Computed values

Rb2Na(O2)4 (C2/m); r²SCAN; unscreened plasma energy of free electrons: 0.64 eV; least unscreened plasma energy over polarisations: 0.25 eV; lowest plasmon: 0.76 eV; width of clear window above plasmon: 0.00 eV; sunlight absorbed by an opaque piece: 90 %; daylight through a 10 nm film: 100 %
Y6AuS5 (C2/m); r²SCAN; unscreened plasma energy of free electrons: 2.55 eV; least unscreened plasma energy over polarisations: 2.16 eV; lowest plasmon: 12.57 eV; plasmonic quality −ε1/ε2 at 633 nm: 0.67; sunlight absorbed by an opaque piece: 44 %; daylight through a 10 nm film: 46 %
La2IrAuGa (P21/m); r²SCAN; unscreened plasma energy of free electrons: 3.03 eV; least unscreened plasma energy over polarisations: 2.57 eV; lowest plasmon: 12.79 eV; sunlight absorbed by an opaque piece: 43 %; daylight through a 10 nm film: 27 %; width of hyperbolic range: 0.00 eV
Hf2Pd9Cu (P4/mmm); r²SCAN; unscreened plasma energy of free electrons: 3.89 eV; least unscreened plasma energy over polarisations: 2.38 eV; lowest plasmon: 9.42 eV; sunlight absorbed by an opaque piece: 44 %; daylight through a 10 nm film: 12 %; width of hyperbolic range: 0.00 eV
MoRuP2 (P63/mmc); r²SCAN; unscreened plasma energy of free electrons: 2.83 eV; least unscreened plasma energy over polarisations: 2.70 eV; lowest plasmon: 22.39 eV; sunlight absorbed by an opaque piece: 47 %; daylight through a 10 nm film: 22 %; width of hyperbolic range: 0.00 eV
Zr8Sn2C3N3 (P-3m1); r²SCAN; unscreened plasma energy of free electrons: 3.49 eV; least unscreened plasma energy over polarisations: 2.60 eV; lowest plasmon: 15.79 eV; plasmonic quality −ε1/ε2 at 633 nm: 0.13; sunlight absorbed by an opaque piece: 42 %; daylight through a 10 nm film: 24 %
scandium monogermanide (ScGe) (Cmcm); r²SCAN; unscreened plasma energy of free electrons: 3.97 eV; least unscreened plasma energy over polarisations: 2.27 eV; lowest plasmon: 16.08 eV; sunlight absorbed by an opaque piece: 51 %; daylight through a 10 nm film: 31 %; width of hyperbolic range: 0.00 eV
Y2Pd2Ge (C2/c); r²SCAN; unscreened plasma energy of free electrons: 1.90 eV; least unscreened plasma energy over polarisations: 1.67 eV; lowest plasmon: 13.43 eV; plasmonic quality −ε1/ε2 at 633 nm: 0.01; sunlight absorbed by an opaque piece: 46 %; daylight through a 10 nm film: 28 %
Mg4NiBi (C2/c); r²SCAN; unscreened plasma energy of free electrons: 3.17 eV; least unscreened plasma energy over polarisations: 2.40 eV; lowest plasmon: 12.02 eV; plasmonic quality −ε1/ε2 at 633 nm: 0.03; sunlight absorbed by an opaque piece: 41 %; daylight through a 10 nm film: 20 %
YZrIr2Ga4 (Amm2); r²SCAN; unscreened plasma energy of free electrons: 4.03 eV; least unscreened plasma energy over polarisations: 3.10 eV; lowest plasmon: 16.96 eV; sunlight absorbed by an opaque piece: 44 %; daylight through a 10 nm film: 27 %; width of hyperbolic range: 0.00 eV
YAuSi (P63/mmc); r²SCAN; unscreened plasma energy of free electrons: 3.65 eV; least unscreened plasma energy over polarisations: 3.30 eV; lowest plasmon: 14.40 eV; plasmonic quality −ε1/ε2 at 633 nm: 0.47; sunlight absorbed by an opaque piece: 48 %; daylight through a 10 nm film: 41 %
Pd8Sn (I4/mmm); r²SCAN; unscreened plasma energy of free electrons: 5.52 eV; least unscreened plasma energy over polarisations: 5.30 eV; plasmonic quality −ε1/ε2 at 633 nm: 0.64; sunlight absorbed by an opaque piece: 30 %; daylight through a 10 nm film: 25 %; mean interband ε2 from 800 to 2500 nm: 43
Nb12PtIn3 (Pmmm); r²SCAN; unscreened plasma energy of free electrons: 2.69 eV; least unscreened plasma energy over polarisations: 2.10 eV; lowest plasmon: 18.90 eV; plasmonic quality −ε1/ε2 at 633 nm: 0.19; sunlight absorbed by an opaque piece: 35 %; daylight through a 10 nm film: 16 %
Sc4C2TeS (P-6m2); r²SCAN; unscreened plasma energy of free electrons: 2.77 eV; least unscreened plasma energy over polarisations: 0.33 eV; lowest plasmon: 1.40 eV; width of clear window above plasmon: 0.00 eV; sunlight absorbed by an opaque piece: 63 %; daylight through a 10 nm film: 36 %
LaZn2Ge (P4/mmm); r²SCAN; unscreened plasma energy of free electrons: 5.33 eV; least unscreened plasma energy over polarisations: 5.23 eV; lowest plasmon: 13.45 eV; plasmonic quality −ε1/ε2 at 633 nm: 0.67; sunlight absorbed by an opaque piece: 31 %; daylight through a 10 nm film: 23 %
Pd2Cu (P63/mmc); r²SCAN; unscreened plasma energy of free electrons: 4.33 eV; least unscreened plasma energy over polarisations: 3.49 eV; plasmonic quality −ε1/ε2 at 633 nm: 0.41; sunlight absorbed by an opaque piece: 34 %; daylight through a 10 nm film: 25 %; width of hyperbolic range: 0.00 eV
La2TaRh3Ge4 (P-4m2); r²SCAN; unscreened plasma energy of free electrons: 3.35 eV; least unscreened plasma energy over polarisations: 1.97 eV; lowest plasmon: 15.70 eV; plasmonic quality −ε1/ε2 at 633 nm: 0.03; sunlight absorbed by an opaque piece: 45 %; daylight through a 10 nm film: 30 %
Y2Cu7 (R-3m); r²SCAN; unscreened plasma energy of free electrons: 3.90 eV; least unscreened plasma energy over polarisations: 3.55 eV; lowest plasmon: 10.34 eV; plasmonic quality −ε1/ε2 at 633 nm: 0.92; sunlight absorbed by an opaque piece: 31 %; daylight through a 10 nm film: 38 %
Ca2Ag4Ga3Al (P-4m2); r²SCAN; unscreened plasma energy of free electrons: 6.33 eV; least unscreened plasma energy over polarisations: 5.82 eV; lowest plasmon: 11.18 eV; plasmonic quality −ε1/ε2 at 633 nm: 1.3; sunlight absorbed by an opaque piece: 25 %; daylight through a 10 nm film: 36 %
YbIn2 (P63/mmc); r²SCAN; unscreened plasma energy of free electrons: 2.47 eV; least unscreened plasma energy over polarisations: 1.71 eV; lowest plasmon: 11.70 eV; sunlight absorbed by an opaque piece: 43 %; daylight through a 10 nm film: 11 %; width of hyperbolic range: 0.00 eV
SrAlSi2 (P-3m1); r²SCAN; unscreened plasma energy of free electrons: 2.35 eV; least unscreened plasma energy over polarisations: 1.67 eV; lowest plasmon: 13.75 eV; sunlight absorbed by an opaque piece: 60 %; daylight through a 10 nm film: 32 %; width of hyperbolic range: 0.10 eV
La5Sn3O (P63/mcm); r²SCAN; unscreened plasma energy of free electrons: 1.72 eV; least unscreened plasma energy over polarisations: 1.67 eV; lowest plasmon: 12.44 eV; sunlight absorbed by an opaque piece: 54 %; daylight through a 10 nm film: 27 %; width of hyperbolic range: 0.00 eV
Sc6SbS4 (Cmcm); r²SCAN; unscreened plasma energy of free electrons: 2.41 eV; least unscreened plasma energy over polarisations: 1.96 eV; lowest plasmon: 18.53 eV; plasmonic quality −ε1/ε2 at 633 nm: 0.85; sunlight absorbed by an opaque piece: 42 %; daylight through a 10 nm film: 51 %
NbPd6Sb (P4/mmm); r²SCAN; unscreened plasma energy of free electrons: 3.52 eV; least unscreened plasma energy over polarisations: 3.25 eV; sunlight absorbed by an opaque piece: 39 %; daylight through a 10 nm film: 16 %; width of hyperbolic range: 0.00 eV; mean interband ε2 from 800 to 2500 nm: 44
Y2Zn4Ga3Al (P-4m2); r²SCAN; unscreened plasma energy of free electrons: 4.70 eV; least unscreened plasma energy over polarisations: 3.82 eV; lowest plasmon: 13.91 eV; sunlight absorbed by an opaque piece: 41 %; daylight through a 10 nm film: 18 %; width of hyperbolic range: 0.00 eV
LaMgCdGe2 (I-4m2); r²SCAN; unscreened plasma energy of free electrons: 4.77 eV; least unscreened plasma energy over polarisations: 3.70 eV; lowest plasmon: 13.16 eV; sunlight absorbed by an opaque piece: 44 %; daylight through a 10 nm film: 24 %; width of hyperbolic range: 0.04 eV
Mg6RhAg5 (Immm); r²SCAN; unscreened plasma energy of free electrons: 6.46 eV; least unscreened plasma energy over polarisations: 5.85 eV; lowest plasmon: 8.67 eV; plasmonic quality −ε1/ε2 at 633 nm: 1.1; sunlight absorbed by an opaque piece: 21 %; daylight through a 10 nm film: 30 %
La2Mg4RhAu (Amm2); r²SCAN; unscreened plasma energy of free electrons: 2.96 eV; least unscreened plasma energy over polarisations: 2.17 eV; lowest plasmon: 11.10 eV; plasmonic quality −ε1/ε2 at 633 nm: 0.16; sunlight absorbed by an opaque piece: 39 %; daylight through a 10 nm film: 25 %
Nd2Ir7 (R-3m); r²SCAN; unscreened plasma energy of free electrons: 3.05 eV; least unscreened plasma energy over polarisations: 2.60 eV; lowest plasmon: 14.85 eV; plasmonic quality −ε1/ε2 at 633 nm: 0.25; sunlight absorbed by an opaque piece: 34 %; daylight through a 10 nm film: 15 %
La8Bi4SbTe3 (R-3m); r²SCAN+rVV10; unscreened plasma energy of free electrons: 3.45 eV; lowest plasmon: 1.02 eV; width of clear window above plasmon: 0.28 eV; sunlight absorbed by an opaque piece: 64 %; daylight through a 10 nm film: 42 %; width of hyperbolic range: 0.00 eV
SrLa7 (Fm-3m); r²SCAN; unscreened plasma energy of free electrons: 2.72 eV; lowest plasmon: 7.35 eV; plasmonic quality −ε1/ε2 at 633 nm: 0.65; sunlight absorbed by an opaque piece: 28 %; daylight through a 10 nm film: 24 %; mean interband ε2 from 800 to 2500 nm: 53
BaAu4Ga4 (P42/nmc); r²SCAN; unscreened plasma energy of free electrons: 4.82 eV; least unscreened plasma energy over polarisations: 4.11 eV; lowest plasmon: 11.37 eV; plasmonic quality −ε1/ε2 at 633 nm: 0.50; sunlight absorbed by an opaque piece: 29 %; daylight through a 10 nm film: 22 %